Simulation summary

IrBiP in P21/c, n-type conduction by HSE06 + SOC => highest power factor over relaxation time (300 K) 8.2 ×10¹⁰ W/(m K² s), highest power factor over relaxation time (600 K) 25 ×10¹⁰ W/(m K² s), highest power factor over relaxation time (900 K) 44 ×10¹⁰ W/(m K² s)
LaSnF7 in P21/c by DFT-r2SCAN => rms displacement at 298 K (F, a) 0.137 Å, rms displacement at 298 K (F, b) 0.144 Å, rms displacement at 298 K (F, c) 0.137 Å
rhombohedral RbHoO2(0001)/cubic K2PtCl6(111) by r2SCAN+rVV10 => work of separation 0.47 J/m², shortest distance across 3.39 Å, interface dipole -3.59 eV
Sm(HCO2)3 in R3m by DFT-r2SCAN => highest polar longitudinal frequency 3052 cm-1
Cs2NaCmAt6 in Fm-3m by r2SCAN+rVV10 => energy above hull 26 meV/atom, density 6.07 g/cm³, net moment 0.00 μB per formula unit, formation energy with spin-orbit coupling -1.265 eV/atom
As2Te2S in R-3m, p-type transport by r2SCAN + SOC (remark: The undoped crystal's own electrons and holes change the coefficient by 10 μV/K or more up to 10¹⁸ per cm³ at 600 K and up to 10¹⁹ at 900 K, and the second set's often at heavier doping and lower temperature too. Those values hang on the gap, and on giving electrons and holes the same relaxation time. r2SCAN usually makes a gap too narrow. HSE06 gives these bands a gap of 0.81 eV) => highest power factor over relaxation time (300 K) 28 ×10¹⁰ W/(m K² s), highest power factor over relaxation time (600 K) 74 ×10¹⁰ W/(m K² s), highest power factor over relaxation time (900 K) 110 ×10¹⁰ W/(m K² s)
CrVO4-type InPO4 by DFT-r2SCAN => rms displacement along one axis at 0 K (In) 0.035 Å, rms displacement along one axis at 0 K (P) 0.039 Å, rms displacement along one axis at 0 K (O) 0.056 Å
CaNiO3 in P63mc, electrons by r2SCAN+U + SOC => highest power factor over relaxation time (300 K) 26 ×10¹⁰ W/(m K² s), highest power factor over relaxation time (600 K) 36 ×10¹⁰ W/(m K² s), highest power factor over relaxation time (900 K) 36 ×10¹⁰ W/(m K² s)
Cu8Zn2Al in Immm by DFT-r2SCAN => volume 13 Å³/atom
Pd6CuAu2Zn3 in Cmmm, at 20 GPa by DFT-r2SCAN => longest distance from Pd to its first shell of neighbours 3.068 Å, change in volume -9.079 %
TiTaMn2 in P4/mmm by DFT-r2SCAN => states at the Fermi level per eV per atom of its element (Ti 3d) 0.30, states at the Fermi level per eV per atom of its element (Ta 5d) 0.17, states at the Fermi level per eV per atom of its element (Mn 3d) 0.65
BiOsSe in P21/c by r2SCAN shifted to the HSE06 gap => refractive index at long wavelengths 4.29, electronic permittivity 18.4, refractive index at 589 nm 4.95, birefringence at long wavelengths 0.388, birefringence at 589 nm 0.917, onset of direct absorption at 1 per μm 1.44 eV